DFT results

orthorhombic BaGa2Se2Te2 (space group #66) by PET-OMAD-S (machine-learned potential) → volume of the conventional unit cell 881.0 Å³, number of formula units Z 4
KRb4AuO2Te (space group P4/mmm) by MACE-MPA-0 (machine-learned potential) → volume of the conventional unit cell 302.5 Å³, number of formula units Z 1
monoclinic SnMoS3Se (space group #12) by r2SCAN+rVV10 → volume of the conventional unit cell 513.5 Å³, number of atoms in the cell 24
orthorhombic NiCuBi6 (space group #31) by r²SCAN → volume of the conventional unit cell 452.5 Å³, number of formula units Z 2, volume per atom 28.28 Å³
cubic CuAlF4 (space group #215) by SevenNet-l3i5 (machine-learned potential) → volume of the conventional unit cell 85.81 Å³, number of formula units Z 1
orthorhombic La3TiBi2O9 (space group #65) by WC → volume of the conventional unit cell 457.6 Å³, number of formula units Z 2
olivine-type Mg2GeSe4 by r2SCAN+rVV10 → volume of the conventional unit cell 662.5 Å³, number of formula units Z 4
CuPt-ordered InGaP2 (space group #160) by GFN1-xTB (tight binding) → volume of the conventional unit cell (hexagonal axes) 289.4 Å³, number of formula units Z 3